First-principles data

crystal & space group & system & functional & remark & result \\
\hline
AlCa₂Li & Fm3̄m, no. 225 & - & r2SCAN & - & CIELAB lightness L* 70; CIE 1976 a* coordinate 2; CIE 1976 b* coordinate -12; chroma C* 12 \\
monoclinic ZrO2 & P21/c & Ge on Zr's site next to La on Zr's site & HSE06 & the host may rearrange around Ge_Zr–La_Zr(+1) & double donor level (2+/+) above E_v 0.26 eV; double donor level (2+/+) below E_c 4.94 eV; donor level (+/0) above E_v 0.30 eV; donor level (+/0) below E_c 4.91 eV \\
AlGa₂As₃ & Cmc2₁, no. 36 & -0.5% [100] uniaxial strain & HSE06 & - & cell volume per atom 22.8 A^3/atom \\
C₂₀H₂₀Cl₄I₂N₄ & P1̄, no. 2 & - & r2SCAN+rVV10 & - & elastic stiffness C44 6.1 GPa; elastic stiffness C55 7.4 GPa; elastic stiffness C66 5.9 GPa; elastic stiffness C14 -1.0 GPa; elastic stiffness C15 2.6 GPa; elastic stiffness C16 -3.2 GPa \\
lithium nitridoferrate(II) & Immm, no. 71 & - & PBEsol & doubtful: this method may have relaxed the cell to another structure than the given one & bulk modulus K 47 GPa \\
Mo₅W₂Nb₅ & C2/m, no. 12 & - & r2SCAN & - & CIELAB lightness L* 81; CIE 1976 a* coordinate 2; CIE 1976 b* coordinate -2; chroma C* 2 \\
Au₃Er & Pmmn, no. 59 & - & r2SCAN & - & Eliashberg coupling constant λ 0.33; relative contribution of the three lowest phonon branches to λ 26 %; T_c (superconducting, no 4f moments) 0.00 K; SC transition temperature including gap anisotropy in the absence of 4f moments 0.00 K; electronic heat capacity coefficient renormalised by electron-phonon coupling 4.0 mJ/(K² mol of formula units); N_↑(E_F) + N_↓(E_F) 0.32 per eV per atom \\
amorphous Hf71Ta29 oxide & - & - & r2SCAN+rVV10 & a learned potential made the glass & density 9.10 g cm⁻³ \\